First-principles data

r²SCAN run on rhombohedral HfZr₃C₂ in R-3m finished: ΔH_f = -0.7 eV per atom
r2SCAN+U+rVV10 shifted to the HSE06 gap run on monoclinic CsNaMnBr₄ in P2₁/m finished: refractive index for 589 nm light polarised parallel to the b-axis = 1.75, RI at 589 nm (along a) = 1.76, RI (λ = 589 nm, ⊥ ab plane) = 1.78